- (PH4)(PF3)2(PO2F2) (space group P2, no. 3): r2SCAN+rVV10 cell volume 270.0 Å³, number of formula units Z 1, volume per atom 15.00 Å³